Simulation summary

compound, symmetry, functional, result
CaZnHf2N4, C2/m, r2SCAN meta-GGA, unit cell volume 203.7 Å³; number of atoms in the cell 16; volume per atom 12.73 Å³
CrMn3Al2B4, Pmm2, DFT (PBEsol), unit cell volume 89.40 Å³; number of atoms in the cell 10
Ti4IrCu, "P4/mmm, #123", MACE-MPA-0 (machine-learned potential), unit cell volume 92.70 Å³; number of atoms in the cell 6
rock-salt germanium(II) selenide, "Fm-3m, #225", SCAN, unit cell volume (8 atoms) 177.0 Å³